Cu₂ZnHfS₄ (space group I4̄2m) was studied in DFT (r2SCAN), where its shear modulus equals 21.3 GPa, its Young's modulus equals 58.8 GPa, its Poisson ratio equals 0.38, its density equals 5.26 g/cm³, its hydrostatic bulk modulus equals 80.3 GPa and its universal anisotropy index equals 0.66.

Within r2SCAN+rVV10, Cu₂HgRuSe₄ (space group I4̄2m) is found to have a density of 6.94 g/cm³, an energy above competing phases of 196 meV/atom, a cohesive energy of 3.44 eV/atom and a states at Fermi level of 0.11 per eV per atom.

LiCuSn2Cl6 (space group R3) was studied in r2SCAN+rVV10, where its volume equals 24.4 Å³/atom.

ZnS (space group P3m1) was studied in DFT (r2SCAN), where its electron mass (in the ab plane) equals 0.21 m_e and its electron mass (along c) equals 0.26 m_e. Measurements on ZnS (wurtzite, P63mc) find an electron mass of 0.28 m_e (in the basal plane) and an electron mass of 0.28 m_e (along c).

MgCuPtZn₃ (space group Amm2) was studied in r2SCAN+SOC, where its density of states within about 0.4 eV of the Fermi level equals 0.342 states/eV per atom and its energy of mixing from MgPt2Zn3 and MgCu2Zn3 in the P6/mmm structure equals -27.47 meV/atom.

Tb₃NiGe₂ (space group Pnma) was studied in DFT (r2SCAN), where its nearest neighbours (Ni–Ge) equals 2.50 Å and its nearest neighbours (Tb–Ni) equals 2.81 Å.

Sc2Co5B4 (space group Fmmm) was studied in DFT (r2SCAN), where its formation energy equals -0.48 eV/atom.

Fe5NiGa2 (space group I4/mmm) (-3% biaxial strain in the (100) plane, other dimensions held) was studied in optB86b-vdW, where its density of states within about 0.2 eV of the Fermi level equals 0.808 states/eV per atom, its spin polarisation near the Fermi level equals -26.52 % and its largest spin moment on one atom equals 2.268 μB.

Na₃C₄S (space group Immm) was studied in isotropic Eliashberg theory in r2SCAN, where its superconducting temperature by isotropic Eliashberg theory in r2SCAN equals 7.6 K.

RbKCaH4 (space group I4mm) was studied in DFT (LDA), where its formation energy equals -0.37 eV/atom.

Zr₃Ir₂PdAl₃ (space group P6̄2m) was studied in DFT (r2SCAN), where its mean Bader charge (Zr) equals 1.66 e, its mean Bader charge (Ir) equals -3.04 e, its mean Bader charge (Pd) equals -3.04 e and its mean Bader charge (Al) equals 1.38 e.

Within DFT (r2SCAN), Co₂ZnSn (space group Fm3̄m) is found to have a volume of 13.2 Å³/atom.